Calculations on Ca2Pd2Cd (Immm) with isotropic Eliashberg theory in PBEsol yield a superconducting temperature by isotropic Eliashberg theory of 0.0 K.
Calculations on HgRb₃F₅ (P6₃/mcm, hexagonal) with HSE06 yield a calculated band gap of 3.74 eV.